Ba2SnO4 (space group Pbam) | HSE | conventional cell volume: 234.4 Å³ | number of atoms in the cell: 14 | volume per atom: 16.74 Å³
In3AlAs3Sb (space group Amm2) | PET-MAD-S 1.6 (machine-learned potential) | unit-cell volume: 457.3 Å³ | number of formula units Z: 2
alpha-RbN3 | HSE | volume of the unit cell: 309.1 Å³ | number of atoms in the cell: 16 | volume per atom: 19.32 Å³
InAlPSb (space group R3m, No. 160) | r2SCAN0 | cell volume V (hexagonal axes, 24 atoms): 647.0 Å³
HfNbCN (space group R3m) | GGA-PBEsol | unit cell volume (hexagonal axes): 135.4 Å³ | number of atoms in the cell: 12
Al2SbBi (space group R3m, No. 160) | GGA-PBEsol | cell volume V (hexagonal axes): 365.7 Å³ | number of atoms in the cell: 12
Ca3AsN (space group Pm-3m, No. 221) | SevenNet-l3i5 (machine-learned potential) | unit-cell volume (5 atoms): 108.4 Å³ | volume per atom: 21.68 Å³
Th2AlH4 (thorium aluminum hydride) (space group I4/mcm, No. 140) | r²SCAN | volume of the conventional unit cell (Z = 4): 380.0 Å³